Calculated properties

## LiPbSeI in R3m, #160
PBEsol results
static dielectric constant ε_0: 25.7

## Ca2Rh3PdSn4 in P-4m2
r²SCAN results
resistivity–mean free path product along the worst axis: 25.0 ×10⁻¹⁶ Ω m²

## VFe2Al3 in P-3m1, #164
r²SCAN results
largest atomic magnetic moment: 2.12 μ_B
saturation magnetization: 0.00 T
absolute value of the spin polarization at E_F: 0.00 %
ferromagnetic stabilization energy relative to the lowest competing magnetic order: -137 meV per magnetic atom

## WMoSeS3 in P3m1, at 600 K
r2SCAN+rVV10 results
median speed of the phonons responsible for heat conduction along the easiest heat-flow direction: 2.5 km/s
median phonon lifetime (heat-carrying modes, κ_max direction): 25 ps

## Cr2Fe5SiB2 in P4/mbm
r²SCAN results
site-resolved magnetic moment (Cr): 2.62 μ_B

## rubidium calcium bromide (RbCaBr3) in Pm-3m, #221
QSGW results
calculated minimum direct band gap: 7.813 eV

## Ba2ScSnO6 in Fm-3m, #225
HSE06 results
max abs(m) in O atomic spheres: 0.18 μ_B

## NaAg2ZnF6 in P21/c, #14
r²SCAN results
Ag 4d electron count per atom (filled states): 9.6
band center ε_4d − E_F of occupied Ag states: -1.79 eV
Zn 3d electron count per atom (filled states): 10
band center ε_3d − E_F of occupied Zn states: -4.00 eV
F 2p electron count per atom (filled states): 5.7
band center ε_2p − E_F of occupied F states: -3.67 eV

## Hf2FeSi2 in C2/m, #12
PET-OMat-S (machine-learned potential) results
softest optical mode frequency at q = 0 (negative if unstable): 92.85 cm⁻¹

## Ti3Fe2Ru in P4/mmm, #123
r²SCAN results
single-crystal elastic constant C11: 314 GPa
single-crystal elastic constant C12: 77.5 GPa
single-crystal elastic constant C13: 72.6 GPa
single-crystal elastic constant C33: 380 GPa
single-crystal elastic constant C44: 80.3 GPa
single-crystal elastic constant C66: 87.3 GPa

## KGeH2F8 in P-1, #2
HSE06 results
max abs(m) in F atomic spheres: 0.47 μ_B

## Ca2PdPt3Al4 in P-4m2, #115
r²SCAN results
imaginary part of the interband dielectric function at 3 eV: 5.7
imaginary part of the interband dielectric function at 5 eV: 5.6

## vanadium disulfide (VS2) in R-3m, #166
r2SCAN+rVV10 results
V 3d electron count per atom (filled states): 3.7
band center ε_3d − E_F of occupied V states: -2.97 eV
S 3p electron count per atom (filled states): 4.4
band center ε_3p − E_F of occupied S states: -3.48 eV

## Hf4BN3 in Pm-3m, #221
r²SCAN results
real part of the relative permittivity at 633 nm: -3.2
ε_2 at 633 nm: 12

## α-cesium chloride in Pm-3m, #221
PBE results
polycrystalline shear modulus G: 7.43 GPa
isotropic Young's modulus: 19.0 GPa
ν_iso: 0.280
c11: 32.4 GPa
c12: 5.5 GPa
c13: 5.5 GPa
experiment: shear modulus = 10 GPa (cubic, 293 K, polycrystal average from single-crystal data), Young's modulus = 25 GPa, Poisson's ratio = 0.266 (CsCl type, 298 K, Hill average from single-crystal constants, ultrasonic pulse), C11 = 36.44 GPa (single crystal, 298 K), C12 = 9.2 GPa (cesium chloride)

## K2HgI3Br in Ama2, #40
r2SCAN+rVV10 results
V_zz(Br): 22.0 ×10²¹ V/m²
EFG asymmetry parameter η at the Br site: 0.04
size of the Br NMR quadrupolar coupling C_Q: 164 MHz
highest NQR transition frequency for Br: 82.2 MHz

## TlIn2PuI6 in R3, #146
r2SCAN+rVV10 results
distance to the convex hull: 55 meV per atom
cohesive energy E_c: 2.87 eV/atom
volumetric mass density: 5.29 g/cm^3
ΔE_f with SOC: -0.824 eV/atom

## InBi2 in I4/mmm, #139
r2SCAN+rVV10 results
smallest bismuth–bismuth separation d_min: 3.11 Å
shortest In–Bi distance: 3.22 Å

## monolayer arsenene on Pd(110)
r2SCAN+rVV10 with HSE06 band edges results
remark: the sheet didn't stay whole; this method failed a lab check: a barrier's change between two contacts, against spectra
Schottky barrier height for electrons: 0.947 eV
Schottky barrier height for holes: 1.157 eV

## InBr2I in C2/m, #12
rVV10 results
cell volume per atom: 35.9 Å³ per atom

## Y2ScAlO6 in P21/c, #14, (010) face, film 11.1 angstroms in thickness
vdW-DF3-opt2 results
remark: doubtful: it includes the strain energy of another functional's geometry
γ_surf: 1.58 J m⁻²

## Cs3Mg2F7 in I4/mmm, #139
r²SCAN results
volumetric mass density: 4.76 g/cm^3
energy above the lowest-energy combination of other phases: 27 meV per atom
cohesive energy E_c: 4.36 eV/atom

## CdHgS2 in P-4m2, #115, pressurized to 4 GPa
PBEsol results
calculated band gap E_g: 0.25 eV

## CuAg2Zn in Imm2, #44
r²SCAN results
unscreened plasma frequency: 7.94 eV
v_F,rms: 11.7 ×10⁵ m/s
interconnect figure of merit ρλ: 9.58 ×10⁻¹⁶ Ω m²
ħω_p,min: 7.53 eV
Drude plasma energy (maximum over directions): 8.46 eV
resistivity–mean free path product along the best axis: 8.38 ×10⁻¹⁶ Ω m²

## La2Rh2Ga in Cmce, #64
r²SCAN results
shortest Rh–Ga distance: 2.55 Å
shortest La–Rh distance: 2.96 Å

## gallium-germanium-selenium glass (10 at.% Ga, 32 at.% Ge and 58 at.% Se)
r2SCAN with HSE06's shift results
remark: a learned potential made the glass
n (λ = 1550 nm): 2.865

## gamma-magnesium orthosilicate, temperature: 300, grain: 50
r²SCAN results
largest principal value of the r2SCAN BTE lattice thermal conductivity tensor at 300 K: 33.36 W m⁻¹ K⁻¹
direction-averaged phonon thermal conductivity of the isotopically pure crystal at 300 K from the Boltzmann transport equation with r2SCAN: 34.47 W m⁻¹ K⁻¹
proportion of heat-carrying phonon scattering due to four-phonon interactions in an r2SCAN BTE calculation at 300 K: 3.4 %
MFP below which phonons contribute 50% of κ_lat at 300 K (r²SCAN, BTE): 61.0 nm
r2SCAN phonon thermal conductivity in the a direction at 300 K from Boltzmann transport theory: 33.36 W m⁻¹ K⁻¹
κ_lat,b (300 K, BTE, r2SCAN): 33.36 W m⁻¹ K⁻¹
experiment: Mg2SiO4 (forsterite, Pnma): thermal conductivity = 5.03 W/(m K) (293 K)

## Dy3NiGaS7 in P63, #173
r²SCAN results
shear modulus G: 38.8 GPa
Young's modulus E: 97.9 GPa
negative ratio of transverse to axial strain: 0.26
volumetric mass density: 5.75 g/cm^3
modulus of hydrostatic compression: 68.9 GPa
Ranganathan–Ostoja-Starzewski anisotropy index: 0.05

## MnGa2 in P4/mmm, #123
PET-OMat-S (machine-learned potential) results
heat of formation: -0.19 eV/atom

## Na2U3Se8 in C2/m, #12
r2SCAN+rVV10 results
net magnetic moment μ: 0.15 μ_B/atom

## Ru2HfSi in Fm-3m, #225, temperature: 900, bands: hse06, carriers: electrons, doping: 19
perturbation theory (r2SCAN) results
ε_∞ (AMSET input): 26.5

## C6H3Cl2NO2 in P21/m, at 2 GPa
rVV10 results
softest optical mode frequency at q = 0 (negative if unstable): 27.17 cm⁻¹